Calculated properties

[r2SCAN+rVV10] BiCu3Te3 [#148]: unit cell volume (hexagonal axes) = 1031 Å³, number of atoms in the cell = 42
[DFT-r2SCAN] Bi2O2S [#139]: unit-cell volume (10 atoms) = 177.3 Å³, volume per atom = 17.73 Å³
[r2SCAN+rVV10] C10H8O4 [P-1]: cell volume V = 382.8 Å³, number of formula units Z = 2
[DFT-r2SCAN] Ca2Au3Zn14 [#160]: volume of the conventional unit cell (hexagonal axes) = 930.2 Å³, number of formula units Z = 3